Computed values

[HSE06] RbO4Cl (space group I-42m, No. 121): volume of the conventional unit cell = 238.9 Å³, number of atoms in the cell = 12
[r2SCAN] CaLaPtAu (space group F-43m, No. 216): unit-cell volume = 382.4 Å³, number of formula units Z = 4
[r2SCAN] Sc2MnAu3 (space group C2/m, No. 12): unit cell volume = 222.7 Å³, number of formula units Z = 2, volume per atom = 18.56 Å³
[r²SCANh] Y2PH3 (space group P-3m1): volume of the unit cell = 79.38 Å³, number of atoms in the cell = 6
[r2SCAN] YCu2Au4Al (space group R-3m, No. 166): unit cell volume (hexagonal axes, Z = 3) = 417.8 Å³, volume per atom = 17.41 Å³
[r²SCAN+rVV10] LiSbF4 (space group I4_1/a, No. 88): unit-cell volume (24 atoms) = 293.8 Å³
[PET-OMat-S+D3(BJ) (machine-learned potential)] Mg2CdZnTe4 (space group P-4m2, No. 115): unit cell volume = 257.7 Å³, number of formula units Z = 1
[r2SCAN] FeNi9Zn2 (space group P4/mmm, No. 123): unit cell volume = 131.4 Å³, number of formula units Z = 1